Computed values

DFT (r2SCAN) predicts that hexagonal Eu1 Tl3 (P6₃/mmc) has an electric field gradient (EFG) Vzz at europium nuclei of 2.70 ×10²¹ V/m², an asymmetry parameter of the electric field gradient at Eu of 0.15, a size of the Eu NMR quadrupolar coupling CQ of 59.0 MHz, a highest pure quadrupole resonance frequency of europium of 17.6 MHz, an electric field gradient (EFG) Vzz at thallium nuclei of 14.2 ×10²¹ V/m² and an asymmetry parameter of the electric field gradient at Tl of 0.44.

DFT (r2SCAN) gives BaTiOF4 (Pbcm) an electric field gradient (EFG) Vzz at barium nuclei of -3.27 ×10²¹ V/m², an asymmetry parameter of the electric field gradient at Ba of 0.58, a size of the Ba NMR quadrupolar coupling CQ of 18.7 MHz, a highest pure quadrupole resonance frequency of barium of 9.84 MHz, an electric field gradient (EFG) Vzz at titanium nuclei of 1.34 ×10²¹ V/m² and an asymmetry parameter of the electric field gradient at Ti of 0.79.

r2SCAN+rVV10 predicts that trigonal Cs1 K1 Rb1 Sb1 (P-3m1) has an electric field gradient (EFG) Vzz at antimony nuclei of 1.95 ×10²¹ V/m², an asymmetry parameter of the electric field gradient at Sb of 0.00, a size of the Sb NMR quadrupolar coupling CQ of 25.6 MHz and a highest pure quadrupole resonance frequency of antimony of 7.68 MHz.

DFT (r2SCAN) gives trigonal Ba3 Bi2 Cd1 O9 (P-3m1) an electric field gradient (EFG) Vzz at bismuth nuclei of 10.0 ×10²¹ V/m², an asymmetry parameter of the electric field gradient at Bi of 0.00, a size of the Bi NMR quadrupolar coupling CQ of 103 MHz, a highest pure quadrupole resonance frequency of bismuth of 17.1 MHz, an electric field gradient (EFG) Vzz at cadmium nuclei of -1.76 ×10²¹ V/m² and an asymmetry parameter of the electric field gradient at Cd of 0.00.